First-principles data

Calculations on HfZrSe2Te2 in C2/m, No. 12 with r²SCAN+rVV10 yield a conventional cell volume of 343.7 Å³ and a number of formula units Z of 2.

Calculations on Li2TlGaSe4 in I-42m with r2SCAN yield a unit cell volume of 400.0 Å³ and a number of atoms in the cell of 16.

With r2SCAN, we obtain for Li3CuMn4O12 in Imm2, No. 44 a volume of the conventional unit cell of 364.0 Å³ and a number of atoms in the cell of 40.

With optB88-vdW, we obtain for PtS2 (platinum disulfide) in P-3m1, No. 164 a volume of the conventional unit cell of 56.41 Å³ and a number of formula units Z of 1.

Calculations on Sn4SeS3 in Pm with PBEsol yield a conventional cell volume (8 atoms) of 190.7 Å³.

With PBEsol, we obtain for GeSi3 in R3m, No. 160 a unit cell volume (hexagonal axes) of 249.2 Å³, a number of formula units Z of 3 and a volume per atom of 20.77 Å³.

Calculations on Ta2RuN3 in P-62m, No. 189 with r2SCAN yield a volume of the unit cell (Z = 1) of 66.16 Å³.

Calculations on RbAg3S2 in P-3m1 with r2SCAN yield a unit cell volume (Z = 1) of 174.1 Å³.